Calculated properties

## Ti2O3(SO4) in F222
DFT-HSE06 results
formation energy: -2.4 eV/atom

## NdFeGe3 in I4mm
DFT-r2SCAN results
formation energy: -0.4 eV/atom

## WPdSi in F-43m
PET-OMat-S (machine-learned potential) results
formation energy: 0.5 eV/atom

## Rb2HgSnS4 in I-42m
DFT-r2SCAN results
formation energy: -0.9 eV/atom